First-principles data

crystal, space group, theory, ρ_calc [g/cm^3], decomposition energy ΔEd (compound minus competing phases) [meV per atom], cohesive energy per atom [eV/atom]
Sn5I12, P312, r2SCAN+rVV10, 5.03, 23, 2.51